DFT results

Compound, Symmetry, Method, Electron population outside the atomic regions per formula unit
Ba-Ir-Pd compound Ba₈IrPd₃, C222, DFT-r2SCAN, 0.29
Sc-Sn-Bi compound Sc₅Sn₂Bi, I4/mcm, DFT-r2SCAN, 0.32
Sc5Co2Ag, I4/mcm, DFT-r2SCAN, 0.05
K₅OCl, C2/c, r²SCAN+rVV10, 0.59
Ca-Ag-Al compound Ca₁₂Ag₆Al, Im3̄, DFT-r2SCAN, 0.30
erbium nickel silicide (Er₃Ni₆Si₂), Im3̄m, DFT-r2SCAN, 0.17
Sr4Ir, I41/amd, DFT-r2SCAN, 0.02
Rb9Au3O2, P-3m1, DFT-r2SCAN, 0.04
Ca-Mg compound Ca₇Mg₃, C2/m, DFT-r2SCAN, 0.66
Ca-Mg-Ag compound CaMg₁₀Ag₂, Fmmm, DFT-r2SCAN, 3.95
Ba₃PS, P2₁/m, r²SCAN+rVV10, 0.32
strontium iridium nitride (Sr₂IrN), P4/mmm, r²SCAN+rVV10, 0.13
La-Mg compound La₂Mg₇, R3̄m, DFT-r2SCAN, 0.50
Sc-Ni-Ru compound Sc₆Ni₂Ru, Immm, DFT-r2SCAN, 0.59
Sc-Co compound Sc₁₃Co₂, P1̄, DFT-r2SCAN, 1.09
Sc-Ru-Al compound Sc₆RuAl, I4/mmm, DFT-r2SCAN, 0.19
Pt-Be compound PtBe₅, F4̄3m, DFT-r2SCAN, 2.93